Q: What does PBEsol give for BaSr3Au4Si4 (space group C2/m, monoclinic)?
A: The unit cell volume is 589.6 Å³ and the number of formula units Z is 2.

Q: What does PET-OMat-S (machine-learned potential) give for InGa2Al2N5 (space group I-4m2)?
A: The cell volume V is 241.4 Å³, the number of formula units Z is 2 and the volume per atom is 12.07 Å³.

Task: estimate the r2SCAN+rVV10 result for InAlS3 (space group Cmc21, orthorhombic).
Answer: cell volume 445.2 Å³ and number of atoms in the cell 20

Task: estimate the vdW-DF3-opt2 result for dicalcium nitride (space group R-3m, rhombohedral).
Answer: cell volume V (hexagonal axes, 9 atoms) 209.2 Å³